r²SCAN gives MgMnPt2 in Cmmm an energy above the convex hull of 20 meV atom⁻¹, a cohesion energy of 4.89 eV per atom, a DOS(EF) of 0.26 per eV per atom, a bare Sommerfeld coefficient of 2.40 mJ/(mol K²), a ρ_calc of 12.9 g/cc and a formation enthalpy with spin-orbit coupling of -0.784 eV per atom.
PBEsol+DMFT gives Mg2Fe2Ge2N in C2/m, No. 12 a Sommerfeld coefficient of 11.291 mJ/(mol K²).
PET-OMAD-S (machine-learned potential) predicts that InAlS2 in I4/mcm has an absolute entropy at 298.15 K of 127.40 J/(mol K).
r²SCAN gives Sc3IrO6 in R-3, No. 148 a heat capacity Cv at 50 K of 18 J/(mol K), a heat capacity Cv at 100 K of 63 J/(mol K), a heat capacity Cv at 200 K of 144 J/(mol K), a heat capacity Cv at 298 K of 188 J/(mol K), a heat capacity Cv at 600 K of 231 J/(mol K) and a heat capacity Cv at 1000 K of 242 J/(mol K).
r²SCAN predicts that Cr3Se2S2 in C2/m, No. 12 has an energy above the convex hull of 0.0 meV atom⁻¹, a cohesion energy of 3.98 eV per atom, a DOS(EF) of 0.28 per eV per atom, a bare Sommerfeld coefficient of 4.55 mJ/(mol K²) and a ρ_calc of 4.75 g/cc.
r2SCAN+rVV10 gives amorphous Zn74Mg26 oxide (remark: a learned potential made the glass) a vibrational entropy at 300 K of 2.63 k_B per atom and a phonon zero-point energy of 61.1 meV atom⁻¹.
PBEsol+DMFT at 600 K with a fixed double counting gives Ti6GaSb in Pm-3, No. 200 a proportion of states on the magnetic ions at the poorer edge of the DMFT band gap, defined as 0 if the gap is absent or set by a broad band of 0.00 % and an electronic heat capacity coefficient by DMFT of 36.32 mJ/(mol K²).
Experimentally, CeRhIn5 (P4/mmm) has a Sommerfeld coefficient of 420 mJ/(mol K²) (tetragonal, normal state). r²SCAN gives CeRhIn5 in P4/mmm, No. 123 an energy above the convex hull of 0.0 meV atom⁻¹, a cohesion energy of 3.63 eV per atom, a DOS(EF) of 0.49 per eV per atom, a bare Sommerfeld coefficient of 8.05 mJ/(mol K²) and a ρ_calc of 8.21 g/cc.
PBEsol+DMFT predicts that hexagonal Laves phase Be2V has a Sommerfeld coefficient of 6.549 mJ/(mol K²).
PET-OMAD-S (machine-learned potential) gives Mg4Pt3AuSb4 in P-43m, No. 215 a mean linear thermal expansivity at 300 K of 12.77 ×10⁻⁶ K⁻¹, a Grüneisen constant γ at 300 K of 1.810, an isobaric heat capacity at 300 K of 290.8 J/(mol K) and an absolute entropy at 298.15 K of 443.4 J/(mol K).
As measured, RhAl (Pm-3m) has a density of 8.1 g/cm³ (X-ray). r²SCAN predicts that B2 RhAl in Pm-3m has an energy above the convex hull of 0.0 meV atom⁻¹, a cohesion energy of 5.68 eV per atom, a DOS(EF) of 0.22 per eV per atom, a bare Sommerfeld coefficient of 1.02 mJ/(mol K²) and a ρ_calc of 8.17 g/cc.
r2SCAN+rVV10 gives amorphous silicon aluminum magnesium strontium oxide (Al/(Si+Al+Mg+Sr) = 0.16, Mg/(Si+Al+Mg+Sr) = 0.16, Sr/(Si+Al+Mg+Sr) = 0.11) (remark: a learned potential made the glass) a vibrational entropy at 300 K of 1.89 k_B per atom and a phonon zero-point energy of 93.8 meV atom⁻¹.